DFT results

Compound & Symmetry & Theory & Volume [Å³/atom] \\
\hline
HgV2S4 & Fd-3m & MACE-MPA-0 (machine-learned potential) & 20.2 \\